First-principles data

- β-gallia [C2/m], C_O–Mg_Ga center: DFT-HSE06 net spin magnetic moment ms at defect charge +2 1 Bohr magnetons, net spin magnetic moment ms at defect charge 0 1 Bohr magnetons, net spin magnetic moment ms at defect charge -1 0 Bohr magnetons, net spin magnetic moment ms at defect charge -2 1 Bohr magnetons
- HfO2 [Pca21], La on Hf's site next to Mg on Hf's site: DFT-HSE06 (remark: the host may rearrange around La_Hf–Mg_Hf(+1)) net spin magnetic moment ms at defect charge +1 2 Bohr magnetons